Calculated properties

LaBi₃Cr₄O₁₂ (space group Pm) by r2SCAN+U (remark: has imaginary modes; without LO-TO splitting) → maximum zone-center phonon frequency (no LO-TO splitting) 687 cm⁻¹
orthorhombic LaOS(111) contacted by rock-salt NbN(100) by r2SCAN+rVV10 with HSE06 band edges (remark: this method failed a lab check: a barrier's change between two metals on one substrate) → n-type Schottky barrier 0.739 eV, p-type Schottky barrier 1.77 eV
CdZn₄Te₄Se (space group Imm2), substitutional N on the Te site, Wyck. 4d, x/a = 0, y/b = 0.3, z/c = 0.28 by DD-RSH-CAM → acceptor ionization energy (0/-1) 0.04 eV, charge-state transition level (0/-1) under the CBM 2.44 eV
BaCdI₄ (space group I4₁/amd) by r2SCAN+rVV10 → formation energy relative to the convex hull 87 meV per atom, crystal binding energy relative to isolated atoms 2.88 eV per atom, mass density 4.28 g/cc, ΔEf with SOC -1.300 eV per atom
Zr₂NbSn (space group P4/mmm), 119Sn Mössbauer spectroscopy by r²SCAN → chemical isomer shift of tin relative to SnO₂ or CaSnO₃ 1.67 mm/s, quadrupole splitting ΔEQ of Sn 0.46 mm/s, EFG tensor eigenvalue Vzz for Sn -5.57 ×10²¹ V/m², (Vxx − Vyy)/Vzz at the Sn site 0.00
Lu₂O₃ (lutetium sesquioxide) (space group Ia-3), interstitial Li atom, in the growth environment that most promotes this defect by r2SCAN with HSE06 band edges → formation energy (EF = Eg/2) -0.75 eV
BaSrMgSi₂O₇ (space group P2₁), substitutional Eu on the Sr site by HSE → charge-state transition level (+1/0) referenced to the VBM 3.20 eV, donor ionization energy (+1/0) 3.10 eV
LiEuBr₄ (space group I4₁/a) by r2SCAN+rVV10 → Eu 5d orbital occupancy per atom 1.6, Eu 4f orbital occupancy per atom 6.4, EF-referenced center of mass of the occupied Eu 4f partial DOS -0.96 eV, Br 4p orbital occupancy per atom 5.4, EF-referenced center of mass of the occupied Br 4p partial DOS -1.59 eV
MnRu₂As (space group Fm-3m) by r²SCAN → real dielectric function ε1(633 nm) 11, imaginary part of the dielectric function at 633 nm 18
anti-K2NiF4-type Ca₄As₂O by r²SCAN → K/μ 1.36, speed of sound (longitudinal) 6.01 km/s, transverse sound velocity 3.66 km/s, average sound velocity 4.04 km/s, ΘD 426 K, minimum lattice thermal conductivity κ_min 0.93 W/(m·K)
GaAs (gallium monoarsenide), Sn–O defect pair (Sn_Ga–O_As) by r²SCAN (remark: the host may rearrange around O_As(-1)) → pairing energy for O_As′ + Sn_Ga• → (O_As–Sn_Ga)× (energy released on pairing) 1.16 eV
GaGeO₃ (space group P-31m) by r²SCAN → κ_lat along the a axis at 300 K from the phonon Boltzmann equation in r2SCAN 43.47 W/(m·K), b-axis lattice thermal conductivity at 300 K from the Boltzmann transport equation with r2SCAN 43.47 W/(m·K), κL,c(300 K) from DFT (r2SCAN) + phonon BTE 21.65 W/(m·K), Λ50 at 300 K (phonon BTE, r2SCAN) 261.6 nm, mean κ_lat at 300 K with no phonon–isotope scattering (r2SCAN phonon BTE) 37.06 W/(m·K), proportion of heat-carrying phonon scattering due to four-phonon interactions in an r2SCAN BTE calculation at 300 K 3.4 %
junction between LaLuO₃ and SrSnO₃, pseudomorphic on PbSnO₃(001) by a dielectric-dependent hybrid + spin-orbit coupling (remark: this method failed a lab check: barrier for electrons) → CBO (SrSnO₃ − LaLuO₃) -3.416 eV
vertical BiTeCl/MoS₂ heterostructure of monolayers by r2SCAN+rVV10 → areal binding energy 12.30 meV Å⁻², interlayer spacing 3.306 angstrom, interlayer dipole step -0.021 eV
NbSi (space group P2₁2₁2₁) by r²SCAN → ρλ along the worst axis 46.7 ×10⁻¹⁶ Ω m²
1L-SnSe/NbN(100) by r2SCAN+rVV10 (remark: the sheet didn't stay whole) → interfacial spacing 2.78 angstrom, contact work function 3.20 eV, change in vacuum level upon adsorption of the 2D material 0.382 eV
LiTiSi2O6 (space group C2/c), (110) surface, 12.6 Å film by GGA-PBEsol → γ_surf 0.89 J m-2
PbIn₈O₈ (space group Fm-3m) by r2SCAN, from the optical spectrum → free-carrier plasma frequency ωp 2.74 eV
Fe2Zn3 (space group I4/mmm) by r²SCAN → Fe 3d orbital occupancy per atom 6.9, EF-referenced center of mass of the occupied Fe 3d partial DOS -2.67 eV, Zn 3d orbital occupancy per atom 10, EF-referenced center of mass of the occupied Zn 3d partial DOS -7.75 eV
BaSr₂Zn₂Ga₂ (space group R-3m) by r2SCAN+rVV10 → calculated bandgap energy 0.00 eV
Ba₂ZnGe₂O₇ (space group P-42₁m) by r²SCAN → volume 16.2 A^3/atom
LiBaClF2 (space group Cmcm) by r²SCAN → VB1–VB2 splitting 0.13 eV
Ba₂Ti₆O₁₁N₂ (space group Cm) by r2SCAN shifted to the HSE06 gap → refractive index (589 nm, 19° from c) 2.31, refractive index along the b axis at 589 nm 2.36, refractive index at 589 nm in a direction 27° from the a axis 2.52
rutile MgF2 (space group P42/mnm) by r²SCAN → band gap pressure coefficient 66.3 meV/GPa, calculated change in band gap per unit volumetric strain -6.94 eV, calculated direct-gap volume deformation potential aV -6.94 eV, B 105 GPa; vs measured: bulk modulus 101.6 GPa (rutile, isothermal, ultrasonic)
CaCrCuAs₂ (space group I-4m2) by r²SCAN → Im ε_inter at ħω = 0.5 eV 26, Im ε_inter at ħω = 0.75 eV 21, Im ε_inter at ħω = 1 eV 13, Im ε_inter at ħω = 1.25 eV 8.4, Im ε_inter at ħω = 1.5 eV 7.7, Im ε_inter at ħω = 2 eV 9.1
ScPdPtCu (space group I-4m2) by r²SCAN → Sc 3d projected DOS at the Fermi level (states/eV per Sc atom) 0.40, Pd 4d projected DOS at the Fermi level (states/eV per Pd atom) 0.074, Pt 5d projected DOS at the Fermi level (states/eV per Pt atom) 0.080, Cu 3d projected DOS at the Fermi level (states/eV per Cu atom) 0.060
Ti2NbC (space group C2/m), (100) surface, 9.9 Å film by GGA-PBEsol → γ_surf 2.35 J m-2
LiMgGa4 (space group P-6m2) by r²SCAN → ħω_p 5.27 eV, rms electron group velocity at EF 8.69 ×10⁵ m/s, ρ0λ product 16.3 ×10⁻¹⁶ Ω m², ωp,min 5.21 eV, largest intraband plasma frequency 5.40 eV, best-axis ρλ 15.9 ×10⁻¹⁶ Ω m²
cubic NdB₆(111) deposited on body-centered cubic Mo(111) by r2SCAN+rVV10 → work of separation W_sep 2.98 J m-2, minimum distance across the interface d_min 2.04 angstrom, Φ(NdB₆) − Φ(Mo) 0.0480 eV
AgZn8Ga5 (space group I-4) by r²SCAN → Ga 4p orbital occupancy per atom 2.9, EF-referenced center of mass of the occupied Ga 4p partial DOS -3.40 eV
r-BS (space group R-3m) by r2SCAN+rVV10 → net magnetization 0.00 μB/atom
YCoRuP2 (space group I-4m2) by r²SCAN → nearest-neighbour Co–P distance 2.30 angstrom, nearest-neighbour Ru–P distance 2.30 angstrom, nearest-neighbour Y–P distance 2.98 angstrom